First-principles data

According to BLYP, RbCdIrI2Br2Cl2 in P1 has a volume of the unit cell of 344.8 Å³ and a number of formula units Z of 1. At the DFT (r2SCAN) level, Hf2V2C3N in Pmmm, no. 47 shows a volume of the unit cell of 86.28 Å³, a number of atoms in the cell of 8 and a volume per atom of 10.79 Å³. At the r²SCAN+rVV10 level, WMoS3 in R3m, no. 160 shows a cell volume (hexagonal axes, 15 atoms) of 249.4 Å³ and a volume per atom of 16.63 Å³. According to EAM (force field), Fe5CoPd2Pt2 in Pmm2 has a unit cell volume (10 atoms) of 127.0 Å³. According to DFT (PBE), In in Im-3m, no. 229 has a cell volume V (2 atoms) of 55.29 Å³. At the r²SCAN+rVV10 level, YCuNiS4 in Pm, no. 6 shows a volume of the unit cell (70 atoms) of 1235 Å³. According to hybrid DFT (HSE06), enargite-type Cu3PS4 has a unit-cell volume of 281.6 Å³, a number of atoms in the cell of 16 and a volume per atom of 17.60 Å³. At the MACE-MPA-0 (machine-learned potential) level, PtSn4 in Ccce, no. 68 shows a unit cell volume (20 atoms) of 490.3 Å³. At the DFT (r2SCAN) level, LaAgPt2Tl2 in Cccm, no. 66 shows a unit cell volume (24 atoms) of 534.4 Å³ and a volume per atom of 22.27 Å³. At the PBE+U level, Na4PdCrO5 in Cmcm, no. 63 shows a unit cell volume of 583.9 Å³, a number of atoms in the cell of 44 and a volume per atom of 13.27 Å³. According to DFT (PBEsol), MnFe6Co in Pmm2, no. 25 has a unit cell volume of 86.54 Å³ and a number of formula units Z of 1. According to SevenNet-0 (machine-learned potential), NiZr in Pm-3m has a cell volume V (2 atoms) of 33.25 Å³. At the r²SCAN+rVV10 level, LiNiIn2 in Fm-3m shows a unit-cell volume of 253.1 Å³ and a number of formula units Z of 4. At the r²SCAN+rVV10 level, GaGe2Bi in I-42d, no. 122 shows a cell volume (16 atoms) of 433.6 Å³. According to r²SCANh, Ba2Hf3O8 in P-4m2 has a volume of the unit cell (52 atoms) of 744.6 Å³. According to DFT (r2SCAN), Cu2AgSn in Fm-3m, no. 225 has a unit cell volume of 250.6 Å³ and a number of formula units Z of 4.